DFT results

Crystal	Space group	Functional	Result
FrCuInF6	Imma	r²SCAN shifted to the HSE06 gap	long-wavelength limit of the optical refractive index n∞ 1.48; clamped-ion dielectric permittivity ε(∞) 2.20; index of refraction at 589 nm 1.49; double refraction at long wavelengths 0.048; Δn at 589 nm 0.052; Abbe's number 74
FeTiF6	P-1	r²SCAN+U	energy separation to the next valence band of the same spin 2.07 eV